compound & symmetry & functional & remark & result \\
\hline
Sc2InC MAX phase & - & DFT-PBEsol & doubtful & unit cell volume 143.9 Å³; number of formula units Z 2; volume per atom 17.99 Å³ \\
tetragonal Ni2CuSi (nickel copper silicide) & I4/mmm & DFT-PBEsol & - & unit cell volume (Z = 2) 85.42 Å³ \\
La2RuCuC & P4/mmm & HISS & - & unit cell volume 108.5 Å³; number of formula units Z 1 \\
Heusler TiRu2Al & Fm-3m & DFT-PBEsol & - & unit cell volume (Z = 4) 218.8 Å³; volume per atom 13.67 Å³ \\
YZrRhIr & P4mm & DFT-r2SCAN & - & unit cell volume 75.84 Å³; number of atoms in the cell 4 \\
orthorhombic LaFe2C3 (lanthanum iron carbide) & Cmcm & DFT-r2SCAN & - & unit cell volume 305.8 Å³; number of formula units Z 4 \\
tetragonal LiAgF2 (lithium silver fluoride) & P4/mmm & DFT-PBEsol & - & unit cell volume (Z = 1) 45.97 Å³ \\
tetragonal Nb2RuSi2 (niobium ruthenium silicide) & P4/mbm & DFT-r2SCAN & - & unit cell volume (Z = 2) 151.3 Å³ \\
hexagonal Mg2Rh3Ge (magnesium rhodium germanide) & P63/mmc & DFT-r2SCAN & - & unit cell volume (Z = 2) 188.2 Å³; volume per atom 15.68 Å³ \\
Bi2Po2S & R-3m & r2SCAN+rVV10 & - & unit cell volume (hexagonal axes) 495.1 Å³; number of atoms in the cell 15 \\
low cristobalite (SiO2) & - & DFT-PBEsol & - & unit cell volume 179.2 Å³; number of formula units Z 4; volume per atom 14.93 Å³ \\
monoclinic AgTa2Te4 (silver tantalum telluride) & C2/m & r2SCAN+rVV10 & - & unit cell volume (Z = 2) 351.3 Å³ \\
monoclinic Pt2ZrTiS4Se4 & C2/m & SevenNet-0+D3(BJ) (machine-learned potential) & - & unit cell volume (24 atoms) 473.7 Å³ \\
orthorhombic TlInCdGeSe4 & I222 & DFT-HSE06 & - & unit cell volume (16 atoms) 446.7 Å³; volume per atom 27.92 Å³ \\
trigonal MgCd5Te6 (magnesium cadmium telluride) & P3m1 & DFT-PBEsol & - & unit cell volume 409.3 Å³; number of atoms in the cell 12; volume per atom 34.11 Å³ \\
monoclinic K5AuI3Br & Cm & DFT-PBEsol & - & unit cell volume (Z = 2) 801.4 Å³; volume per atom 40.07 Å³ \\
tetragonal BiPOS2 & P4/nmm & SevenNet-0+D3(BJ) (machine-learned potential) & - & unit cell volume 188.2 Å³; number of atoms in the cell 10; volume per atom 18.82 Å³ \\
tetragonal Sr7Bi3O2 (strontium bismuth oxide) & I4/mmm & r2SCAN+rVV10 & - & unit cell volume 711.1 Å³; number of atoms in the cell 24 \\
monoclinic Tl2(OH)Br & P21/m & r2SCAN+rVV10 & - & unit cell volume 221.8 Å³; number of atoms in the cell 10; volume per atom 22.18 Å³ \\
rhombohedral MgHg3S4 (magnesium mercury sulfide) & R3m & DFT-r2SCAN & - & unit cell volume (hexagonal axes) 605.5 Å³; number of formula units Z 3 \\
AgGa2AsS2 & F222 & DFT-r2SCAN & - & unit cell volume 532.8 Å³; number of atoms in the cell 24 \\
CoBe8Ga & R3m & DFT-PBEsol & - & unit cell volume (hexagonal axes) 516.0 Å³; number of atoms in the cell 60 \\
Sr3Cu8Sn4 & P63mc & DFT-r2SCAN & - & unit cell volume 588.6 Å³; number of formula units Z 2 \\
rock-salt BaSe & Fm-3m & DFT-PBEsol & - & unit cell volume (8 atoms) 283.2 Å³; volume per atom 35.40 Å³ \\
tetragonal Sr2Mg2SiGe & P4mm & PET-OMAD-S (machine-learned potential) & - & unit cell volume 151.7 Å³; number of atoms in the cell 6 \\
orthorhombic VGe3O8 & Immm & DFT-PBEsol & - & unit cell volume (Z = 2) 228.3 Å³ \\
tetragonal Mn-Pt compound Mn3Pt & I4/mmm & DFT-r2SCAN & - & unit cell volume (Z = 2) 116.9 Å³; volume per atom 14.61 Å³ \\
hexagonal Ta5VN6 (tantalum vanadium nitride) & P-62m & DFT-r2SCAN & - & unit cell volume (Z = 1) 133.6 Å³; volume per atom 11.14 Å³ \\
orthorhombic CuTaS3 (copper tantalum sulfide) & Pnma & DFT-r2SCAN & - & unit cell volume 397.6 Å³; number of atoms in the cell 20 \\
SiTe2 & I4/mcm & BEEF-vdW & - & unit cell volume (12 atoms) 327.1 Å³ \\
rocksalt PrP & - & DFT-PBEsol & - & unit cell volume 202.7 Å³; number of formula units Z 4; volume per atom 25.34 Å³ \\
orthorhombic KAuSe (potassium gold selenide) & Pmma & DFT-r2SCAN & - & unit cell volume 178.7 Å³; number of formula units Z 2; volume per atom 29.78 Å³ \\